At2Cl4Cs2Pd (space group I4/mmm); r2SCAN+rVV10; nearest-neighbour bond length d(Pd–Cl) 2.32 Å; At–At nearest-neighbor distance 2.99 Å; nearest-neighbour bond length d(Cs–Cl) 3.70 Å
BF5Li2 (space group I4_1/amd), V_B (q = 0) defect, 32-atom supercell, elemental reference states; DFT (r2SCAN) (remark: doubtful: the cell, or its vacuum, may be too small for this result); defect formation energy 14.74 eV